Simulation summary

Compound, Functional, Result
"P63/mmc Ru(0001) on P42/mnm SnO2(100), fit 2", r²SCAN+rVV10, shortest nearest-neighbor distance across the interface 1.96 Å; dipole-induced potential shift at the interface -0.931 eV
rhombohedral BaNiF6 (11-20) with a hexagonal Pd2Si (10-10) overlayer, r²SCAN+rVV10, shortest nearest-neighbor distance across the interface 1.64 Å; dipole-induced potential shift at the interface -2.35 eV
I41md NbP(001) on P63/mmc CaIn2P2(0001), r²SCAN+rVV10, shortest nearest-neighbor distance across the interface 2.90 Å
Pm-3m TmAu(111) on R-3m Sb2Te3(0001), r²SCAN+rVV10, shortest nearest-neighbor distance across the interface 2.96 Å; dipole-induced potential shift at the interface -1.80 eV
antifluorite Li2O (111) with a fcc Ni (111) overlayer, r²SCAN+rVV10, shortest nearest-neighbor distance across the interface 2.57 Å; dipole-induced potential shift at the interface 1.95 eV
hexagonal perovskite Ba5Nb4O15 (0001) with a hexagonal Zr (0001) overlayer, r²SCAN+rVV10, shortest nearest-neighbor distance across the interface 2.19 Å; dipole-induced potential shift at the interface 1.99 eV
tetragonal Ag2BaGeS4 (001) with a fcc Au (100) overlayer, r²SCAN+rVV10, shortest nearest-neighbor distance across the interface 2.45 Å; dipole-induced potential shift at the interface 0.802 eV
hexagonal CdSe (11-20) with a cubic PtAl (110) overlayer, r²SCAN+rVV10, shortest nearest-neighbor distance across the interface 2.35 Å; dipole-induced potential shift at the interface -0.37 eV
rhombohedral BiAlO3 (11-20) with a D03 LaMg3 (110) overlayer, r²SCAN+rVV10, shortest nearest-neighbor distance across the interface 2.04 Å
monoclinic Nb2O5 (100) with a fcc Pd (111) overlayer, r²SCAN+rVV10, shortest nearest-neighbor distance across the interface 2.09 Å; dipole-induced potential shift at the interface 0.115 eV
cubic RbCaF3 (100) with a SiO2 (001) [I-42d] overlayer, r²SCAN+rVV10, shortest nearest-neighbor distance across the interface 1.61 Å
hexagonal WSe2 (0001) with a rock-salt HoS (100) overlayer, r²SCAN+rVV10, shortest nearest-neighbor distance across the interface 3.25 Å; dipole-induced potential shift at the interface -1.71 eV